Simulation summary

| Formula | Space group | Functional | Remark | Magnetization M [Bohr magnetons per atom] | lab value |
|---|---|---|---|---|---|
| orthorhombic MnCuAs (copper manganese arsenide) | Amm2 | r2SCAN meta-GGA | the magnetic order is undecided | 0.56 | - |
| tetragonal NaInO2 (sodium indate) | I-42d | DFT (PBE) | - | 0.00 | - |
| cubic HfOS (hafnium oxysulfide) | P2_13 | r2SCAN meta-GGA | - | 0.00 | - |
| tetragonal Al2RbF7 | P4/mmm | HSE06 hybrid DFT | - | 0.00 | - |
| trigonal TlRb2IBr2 | P-3m1 | DFT (PBEsol) | - | 0.00 | - |
| orthorhombic MgMn2O4 (magnesium manganese(III) oxide) | Imma | DFT (PBE) | - | 0.29 | MgMn2O4 (phase not stated): saturation moment per atom = 0.029 μB (4.2 K, approximate) |
| LiMnRuBr6 | P2/m | r²SCAN+U+rVV10 | - | 0.44 | - |
| orthorhombic TaZrInN4 | Imma | r2SCAN meta-GGA | - | 0.00 | - |